First-principles data

We ran r²SCAN+U on ScZrV₂O₆ (space group P1, No. 1) and found that its Cv (T = 50 K) is 15 J/(mol K), its Cv (T = 100 K) is 61 J/(mol K), its Cv (T = 200 K) is 147 J/(mol K), its Cv (T = 298 K) is 191 J/(mol K), its Cv (T = 600 K) is 232 J/(mol K) and its Cv (T = 1000 K) is 243 J/(mol K). When SrZn₆ (space group Pnma, No. 62) is calculated with DFT-r2SCAN, the distance to the convex hull is 66 meV atom⁻¹, the cohesive energy (E_coh) is 1.70 eV/atom, the DOS(EF) is 0.27 per eV per atom, the Sommerfeld parameter γ from the bare DOS at EF is 4.41 mJ/(mol K²) and the theoretical density is 6.57 g/cm^3. We ran DFT-r2SCAN on Sr₂Au₃ (space group R3̄m, No. 166) and found that its distance to the convex hull is 51 meV atom⁻¹, its cohesive energy (E_coh) is 3.53 eV/atom, its DOS(EF) is 0.49 per eV per atom, its Sommerfeld parameter γ from the bare DOS at EF is 5.75 mJ/(mol K²), its theoretical density is 8.99 g/cm^3 and its formation energy with SOC is -0.742 eV/atom. When Mg5Ni6Ga (space group Immm) is calculated with DFT-r2SCAN, the distance to the convex hull is 68 meV atom⁻¹, the cohesive energy (E_coh) is 3.44 eV/atom, the DOS(EF) is 0.35 per eV per atom, the Sommerfeld parameter γ from the bare DOS at EF is 10.1 mJ/(mol K²) and the theoretical density is 5.63 g/cm^3. We ran DFT-r2SCAN on RhPd₃Cu₁₂ (space group P4/mmm, No. 123) and found that its distance to the convex hull is 15 meV atom⁻¹, its cohesive energy (E_coh) is 4.09 eV/atom, its DOS(EF) is 0.49 per eV per atom, its Sommerfeld parameter γ from the bare DOS at EF is 18.6 mJ/(mol K²) and its theoretical density is 9.98 g/cm^3. We ran DFT-r2SCAN on TaMoCo (space group Ima2, No. 46) and found that its distance to the convex hull is 108 meV atom⁻¹, its cohesive energy (E_coh) is 6.16 eV/atom, its DOS(EF) is 1.00 per eV per atom, its Sommerfeld parameter γ from the bare DOS at EF is 7.08 mJ/(mol K²), its theoretical density is 12.75 g/cm^3 and its formation energy with SOC is -0.059 eV/atom. We ran DFT-r2SCAN on Mg₃In₂Ga₂ (space group P1̄, No. 2) and found that its distance to the convex hull is 94 meV atom⁻¹, its cohesive energy (E_coh) is 2.29 eV/atom, its DOS(EF) is 0.35 per eV per atom, its Sommerfeld parameter γ from the bare DOS at EF is 5.81 mJ/(mol K²) and its theoretical density is 4.84 g/cm^3. When Ga₂SeS (space group P3̄m1, No. 164) is calculated with r²SCAN+rVV10, the Cv (T = 50 K) is 27.2 J/(mol K), the Cv (T = 100 K) is 56.4 J/(mol K), the Cv (T = 200 K) is 83.6 J/(mol K), the Cv (T = 298 K) is 91.6 J/(mol K), the Cv (T = 600 K) is 97.6 J/(mol K) and the Cv (T = 1000 K) is 98.8 J/(mol K). When Y₂Si₄CN₆ (space group P2₁/c, No. 14) is calculated with DFT-r2SCAN, the phonon entropy at 50 K is 9 J/(mol K), the phonon entropy at 100 K is 35 J/(mol K), the phonon entropy at 200 K is 104 J/(mol K), the phonon entropy at 298 K is 172 J/(mol K), the phonon entropy at 600 K is 342 J/(mol K) and the phonon entropy at 1000 K is 493 J/(mol K). We ran PET-OMAD-S (machine-learned potential) on CsBe4As3 (space group P4/mmm) and found that its entropy at 298.15 K is 222.88 J/(mol K). When the (110) surface of ScTiIrNi (space group F-43m) (4.4 Å film) is calculated with PBEsol+DMFT, the Sommerfeld coefficient γ is 11.036 mJ/(mol K²). When Fe₂PtB₂ (space group P4/mbm, No. 127) is calculated with PBEsol+DMFT, the Sommerfeld coefficient γ is 43.890 mJ/(mol K²). When GdRh4Cd (space group F-43m) is calculated with DFT-r2SCAN, the distance to the convex hull is 1 meV atom⁻¹, the cohesive energy (E_coh) is 4.90 eV/atom, the DOS(EF) is 0.83 per eV per atom, the Sommerfeld parameter γ from the bare DOS at EF is 11.76 mJ/(mol K²) and the theoretical density is 11.07 g/cm^3. When LaSbO₄ (lanthanum orthoantimonate) (space group C2/c, No. 15) is calculated with DFT-r2SCAN, the phonon entropy at 50 K is 7.8 J/(mol K), the phonon entropy at 100 K is 30.0 J/(mol K), the phonon entropy at 200 K is 79.2 J/(mol K), the phonon entropy at 298 K is 121.2 J/(mol K), the phonon entropy at 600 K is 211.8 J/(mol K) and the phonon entropy at 1000 K is 284.4 J/(mol K). When Ti₄IrSb₂ (space group I4/mcm, No. 140) is calculated with DFT-r2SCAN, the distance to the convex hull is 55 meV atom⁻¹, the cohesive energy (E_coh) is 5.06 eV/atom, the DOS(EF) is 0.47 per eV per atom, the Sommerfeld parameter γ from the bare DOS at EF is 7.77 mJ/(mol K²), the theoretical density is 7.58 g/cm^3 and the formation energy with SOC is -0.643 eV/atom. We ran DFT-r2SCAN on Cu₆Zn₈Al (space group R3̄, No. 148) and found that its distance to the convex hull is 75 meV atom⁻¹, its cohesive energy (E_coh) is 2.65 eV/atom, its DOS(EF) is 0.32 per eV per atom, its Sommerfeld parameter γ from the bare DOS at EF is 11.2 mJ/(mol K²) and its theoretical density is 7.28 g/cm^3. We ran DFT-r2SCAN on CaZn2Al2 (space group I4/mmm) and found that its Cv (T = 50 K) is 28.5 J/(mol K), its Cv (T = 100 K) is 73.0 J/(mol K), its Cv (T = 200 K) is 107.0 J/(mol K), its Cv (T = 298 K) is 116.0 J/(mol K), its Cv (T = 600 K) is 122.5 J/(mol K) and its Cv (T = 1000 K) is 124.0 J/(mol K). We ran PBEsol+DMFT on ZrPd₈ (space group I4/mmm, No. 139) and found that its Sommerfeld coefficient γ is 13.995 mJ/(mol K²). When CrTe₂ (chromium ditelluride) (space group Cmce, No. 64) is calculated with r²SCAN+rVV10, the distance to the convex hull is 33 meV atom⁻¹, the cohesive energy (E_coh) is 3.27 eV/atom, the DOS(EF) is 0.44 per eV per atom, the Sommerfeld parameter γ from the bare DOS at EF is 3.12 mJ/(mol K²), the theoretical density is 6.40 g/cm^3 and the formation energy with SOC is -0.353 eV/atom. We ran DFT-r2SCAN on Ta₂NiPd₉ (space group P4/mmm, No. 123) and found that its distance to the convex hull is 41 meV atom⁻¹, its cohesive energy (E_coh) is 5.14 eV/atom, its DOS(EF) is 0.32 per eV per atom, its Sommerfeld parameter γ from the bare DOS at EF is 8.9 mJ/(mol K²), its theoretical density is 12.8 g/cm^3 and its formation energy with SOC is -0.348 eV/atom. We ran r²SCAN, harmonic, at constant volume on ZrSi2O6 (space group C2/c) and found that its harmonic heat capacity CV at 298 K (r2SCAN) is 144.0 J/(mol K). When CrIr7 (space group Fm-3m) (+3% biaxial strain in the (111) plane, other dimensions held) is calculated with PBEsol+DMFT, the Sommerfeld coefficient γ is 41.480 mJ/(mol K²). We ran PBEsol+DMFT on MgNb₂Pt₄Zn (space group R3̄m, No. 166) and found that its Sommerfeld coefficient γ is 13.840 mJ/(mol K²). When Ca₃MgP (space group P2₁/m, No. 11) is calculated with r²SCAN+rVV10, the distance to the convex hull is 57 meV atom⁻¹, the cohesive energy (E_coh) is 3.07 eV/atom, the DOS(EF) is 0.39 per eV per atom, the Sommerfeld parameter γ from the bare DOS at EF is 4.55 mJ/(mol K²) and the theoretical density is 1.93 g/cm^3. We ran r²SCAN+U+rVV10 on Rb₃Ag₂MnBr₈ (space group P3̄m1, No. 164) and found that its distance to the convex hull is 89 meV atom⁻¹, its DOS(EF) is 0.13 per eV per atom, its Sommerfeld parameter γ from the bare DOS at EF is 4.2 mJ/(mol K²) and its theoretical density is 4.17 g/cm^3. When Mo₃Al₄ (space group I4/mmm, No. 139) is calculated with PBEsol+DMFT, the Sommerfeld coefficient γ is 12.628 mJ/(mol K²). When RhIr₄Al₅ (space group P4/mmm, No. 123) is calculated with DFT-r2SCAN, the distance to the convex hull is 0.0 meV atom⁻¹, the cohesive energy (E_coh) is 6.26 eV/atom, the DOS(EF) is 0.19 per eV per atom, the Sommerfeld parameter γ from the bare DOS at EF is 4.4 mJ/(mol K²), the theoretical density is 12.51 g/cm^3 and the formation energy with SOC is -1.042 eV/atom. When Zr₂PdZn (space group P4/mmm, No. 123) is calculated with DFT-r2SCAN, the distance to the convex hull is 74 meV atom⁻¹, the cohesive energy (E_coh) is 4.67 eV/atom, the DOS(EF) is 0.66 per eV per atom, the Sommerfeld parameter γ from the bare DOS at EF is 6.24 mJ/(mol K²) and the theoretical density is 7.94 g/cm^3. When LaNiSb (space group P6₃/mmc, No. 194) is calculated with DFT-r2SCAN, the distance to the convex hull is 55 meV atom⁻¹, the cohesive energy (E_coh) is 4.68 eV/atom, the DOS(EF) is 0.34 per eV per atom, the Sommerfeld parameter γ from the bare DOS at EF is 2.37 mJ/(mol K²), the theoretical density is 7.42 g/cm^3 and the formation energy with SOC is -0.969 eV/atom. We ran DFT-r2SCAN on BaMgCuAs₂ (space group I4̄m2, No. 119) and found that its distance to the convex hull is 75 meV atom⁻¹, its cohesive energy (E_coh) is 3.49 eV/atom, its DOS(EF) is 0.47 per eV per atom, its Sommerfeld parameter γ from the bare DOS at EF is 5.60 mJ/(mol K²) and its theoretical density is 5.40 g/cm^3. When BiWO₄F (space group C2/m, No. 12) is calculated with DFT-r2SCAN, the phonon entropy at 50 K is 32.2 J/(mol K), the phonon entropy at 100 K is 76.3 J/(mol K), the phonon entropy at 200 K is 147.0 J/(mol K), the phonon entropy at 298 K is 198.8 J/(mol K), the phonon entropy at 600 K is 304.5 J/(mol K) and the phonon entropy at 1000 K is 389.2 J/(mol K). When CuNi2S4 (fletcherite, Fd-3m) is measured, the density is 4.76 g/cm³. When CuNi₂S₄ (space group Cmmm, No. 65) is calculated with DFT-r2SCAN, the distance to the convex hull is 21 meV atom⁻¹, the cohesive energy (E_coh) is 3.98 eV/atom, the DOS(EF) is 0.27 per eV per atom, the Sommerfeld parameter γ from the bare DOS at EF is 4.48 mJ/(mol K²) and the theoretical density is 4.71 g/cm^3.